Calculated properties

| formula | space group | system | functional | remark | result |
|---|---|---|---|---|---|
| HfO2 | Pca21, no. 29 | complex of magnesium incorporated on the hafnium sublattice and silicon incorporated on the hafnium sublattice | DFT-HSE06 | the host may rearrange around Mg_Hf–Si_Hf(0); shallow levels aren't counted | highest stable q 0 e |
| 3C-SiC | - | complex of boron incorporated on the carbon sublattice and a carbon vacancy | DFT-HSE06 | shallow levels aren't counted | highest stable q 1 e; most negative thermodynamically stable charge state -1 e |
| Si2N2O | Cmc21 | Al on Si's site next to B on Si's site | DFT-HSE06 | shallow levels aren't counted | highest stable q 1 e; most negative thermodynamically stable charge state -2 e |
| GaN | - | complex of carbon incorporated on the gallium sublattice and phosphorus incorporated on the nitrogen sublattice | DFT-HSE06 | C_Ga–P_N(+5) may not be converged; C_Ga–P_N can rearrange into a lower defect; shallow levels aren't counted | highest stable q 5 e |
| ordered Hf0.5Zr0.5O2 | Pc, no. 7 | fluorine incorporated on the oxygen sublattice, an ordered alloy | DFT-HSE06 | shallow levels aren't counted | highest stable q 1 e; most negative thermodynamically stable charge state -1 e |
| diamond-cubic Ge | Fd-3m | As on Ge's site next to P on Ge's site | DFT-HSE06 | shallow levels aren't counted | highest stable q 2 e; most negative thermodynamically stable charge state 0 e |
| monoclinic ZrO2 | P21/c, no. 14 | complex of gallium incorporated on the zirconium sublattice and titanium incorporated on the zirconium sublattice | DFT-HSE06 | the host may rearrange around Ga_Zr–Ti_Zr(+2); a level of Ga_Zr–Ti_Zr may be missing; shallow levels aren't counted | highest stable q 2 e |
| diamond cubic Si | Fd-3m | Pt on Si's site next to Zn on Si's site | DFT-HSE06 | shallow levels aren't counted | highest stable q 0 e; most negative thermodynamically stable charge state -1 e |
| fluorite CaF2 | - | complex of lanthanum incorporated on the calcium sublattice and a calcium vacancy | DFT-HSE06 | the host may rearrange around La_Ca–v_Ca(+2); a lower state of La_Ca–v_Ca(+2) may be missing; shallow levels aren't counted | highest stable q 2 e |
| zinc blende Si0.5Ge0.5 | - | complex of antimony incorporated on the silicon sublattice and a germanium vacancy, an ordered alloy | DFT-HSE06 | Sb_Si–v_Ge(0) can rearrange into a lower defect; Sb_Si–v_Ge can rearrange into a lower defect; shallow levels aren't counted | highest stable q 0 e |
| hafnon (HfSiO4) | - | interstitial hydrogen | DFT-HSE06 | shallow levels aren't counted | highest stable q 1 e; most negative thermodynamically stable charge state -1 e |
| zinc-blende CdTe | F-43m | vacancy of Cd next to interstitial H | DFT-HSE06 | shallow levels aren't counted | highest stable q 1 e; most negative thermodynamically stable charge state -1 e |